| Crystal | Symmetry | System | Functional | Remark | Result |
|---|---|---|---|---|---|
| glassy Se$_{51}$As$_{40}$In$_{9}$ | - | - | r2SCAN with HSE06's shift | a learned potential made the glass; this method failed a lab check: Tauc gap, between like materials | theoretical Tauc band gap 1.352 eV |
| PtCu$_{6}$ | R$\bar{3}$, no. 148 | - | HISS | - | electronic density of states near the Fermi level (within about 0.2 eV) 0.222 states/eV per atom |
| La$_{6}$FeCoSn$_{2}$ | I4mm, no. 107 | -3% strain along [100], no Poisson relaxation | r2SCAN | - | electronic density of states near the Fermi level (within about 0.2 eV) 0.581 states/eV per atom |
| Ni3(BO3)2 | Pnnm | (001) surface, ending in Ni over 2 O | r2SCAN+U | - | surface energy γ 1.28 J/m^2 |
| Zr$_{3}$Co$_{2}$NiAl$_{3}$ | P$\bar{6}$2m, no. 189 | - | r2SCAN | - | formation energy -0.59 eV/atom |
| Y$_{3}$Cu$_{3}$Sb$_{4}$ | I$\bar{4}$3d, no. 220 | - | HSE06 | - | theoretical bandgap energy 0.63 eV |
| Sr$_{2}$RhIr$_{3}$Ge$_{4}$ | P$\bar{4}$m2, no. 115 | - | r2SCAN | - | σ$_{abs}$/V for a small spherical nanoparticle in water at λ = 400–700 nm 22 μm²/μm³; σ$_{abs}$/V for a small spherical nanoparticle in water at λ = 700–1350 nm 5.1 μm²/μm³ |
| C$_{20}$H$_{24}$Cl$_{4}$N$_{6}$Zn$_{2}$ | P$\bar{1}$, no. 2 | - | r2SCAN+rVV10 | - | ΔE$_{hull}$ 196 meV atom⁻¹; atomisation energy per atom 4.62 eV/atom; density 1.69 g/cc |
| ScPt$_{5}$P | P4/mmm, no. 123 | - | r2SCAN | - | compression modulus 225 GPa |
| MnP2 | Pnnm | - | r2SCAN | - | d$_{NN}$(P–P) 2.24 Å; Mn–P nearest-neighbor distance 2.30 Å |
| Sc3Ni4Ge4 | Immm | - | r2SCAN | - | worst-axis resistivity scaling figure of merit ρ$_{0}$ × λ 34.7 ×10⁻¹⁶ Ω m² |
| Sc$_{3}$S | Cmcm, no. 63 | - | r2SCAN | - | volume per atom 20.0 Å3/atom |
| LiTl$_{2}$NpSe$_{4}$ | P2/m, no. 10 | - | HSE06 | - | theoretical E$_{g}$ (direct) 0.47 eV |
| SrWF$_{5}$ | C2/c, no. 15 | - | r2SCAN+U | - | maximum spin moment within an atomic sphere 1.46 Bohr magnetons; splitting between spin-up and spin-down bands averaged over the top 1 eV of filled states 0.009 eV; mean spin splitting ⟨ΔE$_{s}$⟩ of the empty bands (lowest 1 eV) 0.006 eV; energy difference E$_{non}$-AM − E$_{AM}$ between the most stable non-altermagnetic and altermagnetic orders 0.0 meV per magnetic atom |
| Au2InSn | Pmmn | (011) surface, ending in In over 2 Au | r2SCAN | - | surface energy γ 0.80 J/m^2 |
| Pb6S5Se | C2/m | +0.8% uniaxial strain along [100] | HSE06 | - | lattice constant a 7.405 Å; length of lattice vector b 12.72 Å; c 7.329 Å; density 7.569 g/cc; average nearest-neighbor distance ⟨d$_{NN}$⟩ 2.978 Å; d$_{min}$(Se–first shell) 3.047 Å |